Crystal  Symmetry  System  Method  Remark  Volume [Å³ per atom]
triclinic ZrSeSBr2  P-1, triclinic  -  r2SCAN+rVV10  -  27
cubic Zn3MgPo4  P-43m, cubic  -  BEEF-vdW  -  35
tetragonal MnTl3Br5  I4/mcm, tetragonal  -  r2SCAN+U+rVV10  -  31
monoclinic TiBaS4  C2/c, monoclinic  (100) biaxial strain, ε = -1%  DFT-PBEsol  -  26
rhombohedral MgAg2GeTe4  R-3m, rhombohedral  -  r2SCAN+rVV10  -  25
orthorhombic Pu2Ra2O7  Imma, orthorhombic  -  r2SCAN+U  -  18
rhombohedral RhNaSe2  R-3m, rhombohedral  -  DFT-r2SCAN  -  20
PuSn  Fm-3m  -  DFT-PBEsol  not the ground state  29